DFT results

* TaCoB2 [Pnma]: r²SCAN total spin moment per formula unit 0.00 μB
* MnCsO2 [I-42d]: r²SCAN total spin moment 4.0 μB/formula unit
* NaLi2Sc6W9Mo4 [P4/mmm]: r²SCAN (remark: the magnetic order is undecided) net magnetic moment 2.94 μB per formula unit
* HoCuS2 [Pnma]: r2SCAN+rVV10 (remark: 4f moments left out) net magnetic moment 0.00 μB per formula unit
* In2CdGeN4 [Pmn2_1]: r²SCAN magnetic moment 0.00 μB per formula unit
* Al2Y5Sb [I4/mcm]: r²SCAN magnetic moment 1.88 μB/formula unit
* ScAsS [P21/m]: r²SCAN net moment 0.00 μB/formula unit
* Mg2ZnTe3 [Cc]: SCAN total magnetic moment per formula unit 0.00 μB
* CoLaO3 [Pnma]: r²SCAN net moment 2.0 μB per formula unit
* Ruddlesden-Popper Cr2Sr3O7: r2SCAN+U+rVV10 net magnetic moment per formula unit 0.00 μB
* Mn2Li2O5 [P-1]: r²SCAN total spin moment per formula unit 0.00 μB
* GaCuGeP3 [I-42d]: r2SCAN+rVV10 total spin moment 0.00 μB/formula unit
* CaAl2Ge2 [I4/mmm]: r²SCAN net magnetic moment per formula unit 0.00 μB
* NiTl2Br5 [I4mm]: r²SCAN net magnetic moment per formula unit 1.00 μB
* Sn3Y5 [P6_3/mcm]: GGA-PBEsol magnetic moment per formula unit 0.00 μB
* RhTe8 [R-3]: r2SCAN+rVV10 magnetic moment per formula unit 0.00 μB
* Cs3AsCl6 [Fm-3m]: r2SCAN+rVV10 total spin moment 0.00 μB/formula unit
* AlB2-type YB2: GGA-PBE total spin moment 0.00 μB per formula unit
* Ga8CuAg15B8O32 [C2]: r2SCANh magnetic moment 0.00 μB per formula unit
* MgCuF4 [P21/c]: r2SCAN+SOC total spin moment 1.00 μB/formula unit
* Na4SnSe4 [P-43m]: r2SCAN+rVV10 magnetic moment per formula unit 0.00 μB
* μ-phase Ni7Ta6: r²SCAN magnetic moment per formula unit 0.00 μB
* CoNiIn2 [P4/mmm]: DFT-LDA total spin moment 0.41 μB/formula unit
* BeIn2S4 [Fd-3m]: HSE total spin moment 0.00 μB per formula unit